{"compound": "PtF4", "space_group": "Fdd2", "system": "F vacancy, site 16b at 0.12 0.09 0.78", "method": "r2SCAN with HSE06 band edges", "remark": "further charges may be stable", "no-phonon line energy for hole trapping by the defect in charge state -1 [eV]": 2.81, "lattice relaxation energy for hole capture by the -1 charge state [eV]": 0.42, "mean phonon energy Eph for capture of a hole by the -1 charge state [meV]": 34, "lower bound on the HR factor for hole capture at charge -1": 12.3, "classical barrier for nonradiative hole capture in charge state -1 [eV]": 3.36, "peak emission energy Eem for hole capture at charge -1 (if radiative) [eV]": 2.39}
{"compound": "Bi2O6Te", "space_group": "P21/c", "system": "Cl incorporated on the O sublattice (ClO), site 4e at 0.26 0.78 0.1", "method": "r2SCAN with HSE06 band edges", "no-phonon line energy for hole trapping by the defect in charge state -1 [eV]": 2.79, "lattice relaxation energy for hole capture by the -1 charge state [eV]": 1.17, "mean phonon energy Eph for capture of a hole by the -1 charge state [meV]": 47, "lower bound on the HR factor for hole capture at charge -1": 25.0, "classical barrier for nonradiative hole capture in charge state -1 [eV]": 0.56, "peak emission energy Eem for hole capture at charge -1 (if radiative) [eV]": 1.62}